First-principles data

Calculations on WNi6Rh (I4/mmm) with r2SCAN meta-GGA yield a W 5d partial density of states at the Fermi level per eV per W atom of 0.79, a Ni 3d partial density of states at the Fermi level per eV per Ni atom of 1.07 and a Rh 4d partial density of states at the Fermi level per eV per Rh atom of 0.34.
Calculations on Ba2RuPtP (P4/nmm) with r2SCAN+rVV10 yield a Ba 5d partial density of states at the Fermi level per eV per Ba atom of 0.55, a Ru 4d partial density of states at the Fermi level per eV per Ru atom of 0.27, a Pt 5d partial density of states at the Fermi level per eV per Pt atom of 0.067 and a P 3p partial density of states at the Fermi level per eV per P atom of 0.12.
Calculations on Y7Ni2S2 (Imm2) with r2SCAN meta-GGA yield an Y 4d partial density of states at the Fermi level per eV per Y atom of 0.74, a Ni 3d partial density of states at the Fermi level per eV per Ni atom of 0.28 and a S 3p partial density of states at the Fermi level per eV per S atom of 0.049.
Calculations on Sr2Pt6BAs (I4mm) with r2SCAN meta-GGA yield a Sr 4d partial density of states at the Fermi level per eV per Sr atom of 0.12, a Pt 5d partial density of states at the Fermi level per eV per Pt atom of 0.11, a B 2p partial density of states at the Fermi level per eV per B atom of 0.075, an As 4s partial density of states at the Fermi level per eV per As atom of 0.031 and an As 4p partial density of states at the Fermi level per eV per As atom of 0.19.
Calculations on DyCu2Si2 (I4/mmm) with r2SCAN meta-GGA yield a Dy 5d partial density of states at the Fermi level per eV per Dy atom of 0.38, a Cu 3d partial density of states at the Fermi level per eV per Cu atom of 0.082 and a Si 3p partial density of states at the Fermi level per eV per Si atom of 0.23.
With r2SCAN meta-GGA, we obtain for ZrZn2Ge (I4/mmm) a Zr 4d partial density of states at the Fermi level per eV per Zr atom of 0.82, a Zn 3d partial density of states at the Fermi level per eV per Zn atom of 0.008, a Ge 4s partial density of states at the Fermi level per eV per Ge atom of 0.016 and a Ge 4p partial density of states at the Fermi level per eV per Ge atom of 0.12.
With r2SCAN meta-GGA, we obtain for LaPdP (P63/mmc) a La 5d partial density of states at the Fermi level per eV per La atom of 0.28, a La 4f partial density of states at the Fermi level per eV per La atom of 0.029, a Pd 4d partial density of states at the Fermi level per eV per Pd atom of 0.036 and a P 3p partial density of states at the Fermi level per eV per P atom of 0.071.
Calculations on Y4Rh9Ge5 (R-3m) with r2SCAN meta-GGA yield an Y 4d partial density of states at the Fermi level per eV per Y atom of 0.47, a Rh 4d partial density of states at the Fermi level per eV per Rh atom of 0.39, a Ge 4s partial density of states at the Fermi level per eV per Ge atom of 0.045 and a Ge 4p partial density of states at the Fermi level per eV per Ge atom of 0.29.
With r2SCAN meta-GGA, we obtain for CaCo3Ga2 (P6/mmm) a Ca 3d partial density of states at the Fermi level per eV per Ca atom of 0.22, a Co 3d partial density of states at the Fermi level per eV per Co atom of 0.52, a Ga 4s partial density of states at the Fermi level per eV per Ga atom of 0.023 and a Ga 4p partial density of states at the Fermi level per eV per Ga atom of 0.28.
Calculations on YbNi2B2C (I4/mmm) with r2SCAN meta-GGA yield an Yb 5d partial density of states at the Fermi level per eV per Yb atom of 0.23, an Yb 4f partial density of states at the Fermi level per eV per Yb atom of 1.35, a Ni 3d partial density of states at the Fermi level per eV per Ni atom of 0.28, a B 2p partial density of states at the Fermi level per eV per B atom of 0.12 and a C 2p partial density of states at the Fermi level per eV per C atom of 0.17.
Calculations on Zr2VMo3 (R-3m) with r2SCAN meta-GGA yield a Zr 4d partial density of states at the Fermi level per eV per Zr atom of 0.56, a V 3d partial density of states at the Fermi level per eV per V atom of 1.27 and a Mo 4d partial density of states at the Fermi level per eV per Mo atom of 0.38.
With r2SCAN meta-GGA, we obtain for MgPd6Cu5 (Cmmm) a Pd 4d partial density of states at the Fermi level per eV per Pd atom of 0.15 and a Cu 3d partial density of states at the Fermi level per eV per Cu atom of 0.15.